First-principles data

orthorhombic magnesium nickel fluoride MgNiF4 [Cmmm] was studied in hybrid DFT (HSE06), where its sizes of the largest moments within atomic spheres (Ni) equals 1.77 μB. Within DFT (r2SCAN), IrSi [P213] is found to have a net moment of 0.00 μB per atom. The (11-1) surface of Ga(SO4)F [C2/c] (ending in O over S, O and 2 O) was studied in DFT (r2SCAN), where its filled surface states above valence top equals 1.03 eV and its tensile surface stress averaged over directions equals 1.2 N/m. Within DFT (r2SCAN), amorphous Zr75Ni14Nb11 (remark: a learned potential made the glass) is found to have a density of 6.916 g/cm³, a mean coordination of 12.384, a mean bond length of 3.096 Å and a formation energy of 0.012 eV/atom. Po_i in monoclinic GaPoBr [P21/c] was studied in r2SCAN+rVV10 with HSE06 band edges (remark: further charges may be stable), where its emission width at 300 K (electron capture at charge +2) equals 0.36 eV. AgGaGeSe4 [I-4] was studied in DFT (r2SCAN) (remark: without LO-TO splitting), where its top optical phonon equals 274 cm⁻¹. Within DFT (r2SCAN), tetragonal WNi9Zn2 intermetallic [P4/mmm] is found to have an energy of formation of -0.12 eV per atom. Within DFT (r2SCAN), triclinic SrRu2SiBi2 [P1] is found to have a volume of 24.0 Å³ per atom. rhombohedral ScIn(BO3)2 [R-3] was studied in DFT (r2SCAN), where its density equals 4.49 g/cm³, its energy above competing phases equals -3 meV/atom and its cohesive energy equals 6.37 eV/atom. cubic cobalt nickel silicide CoNi3Si8 [Pm-3m] was studied in DFT (r2SCAN), where its superconducting temperature at other mu star (0.10) equals 0.00 K and its superconducting temperature at other mu star (0.16) equals 0.00 K. Within r2SCAN+U, orthorhombic MnCr2AsO8 [Cmmm] is found to have a quadrupole coupling size (Cr) of 17.7 MHz, a highest NQR line (Cr) of 9.68 MHz, a field gradient Vzz (As) of 2.24 ×10²¹ V/m², a field gradient's asymmetry (As) of 0.40, a quadrupole coupling size (As) of 16.8 MHz and a highest NQR line (As) of 8.63 MHz. Within DFT (r2SCAN), the (100) surface of Mg6Ni [Cmcm] (no spin) is found to have a work function of 3.50 eV. Within r2SCAN+rVV10, monoclinic cesium thallium bromide CsTl3Br6 [P21/c] is found to have a mean Bader charge (Cs) of 0.85 e, a mean Bader charge (Tl) of 0.85 e and a mean Bader charge (Br) of -0.57 e. Within DFT (r2SCAN), tetragonal AgGaSiS4 [I-4] (remark: signs depend on the cell's orientation) is found to have an electrons' part of the Pockels coefficient (r41) of 1.79 pm/V, an electrons' part of the Pockels coefficient (r63) of 1.76 pm/V, an electrons' part of the Pockels coefficient (r13) of -1.90 pm/V and an electrons' part of the Pockels coefficient (r51) of -1.93 pm/V. rhombohedral W3PN2 [R32] was studied in vdW-DF3-opt2 (remark: doubtful: it includes the strain energy of another functional's geometry), where its energy of mixing from WN and WP in the P-6m2 structure equals 255.5 meV/atom. tetragonal Y5Ni2Zn intermetallic [I4/mcm] was studied in DFT (r2SCAN), where its electrons per atom (filled shells, Y 4d) equals 2.2, its band centre from the Fermi level (filled shells, Y 4d) equals -1.55 eV, its electrons per atom (filled shells, Ni 3d) equals 8.9, its band centre from the Fermi level (filled shells, Ni 3d) equals -1.98 eV, its electrons per atom (filled shells, Zn 3d) equals 9.9 and its band centre from the Fermi level (filled shells, Zn 3d) equals -7.05 eV.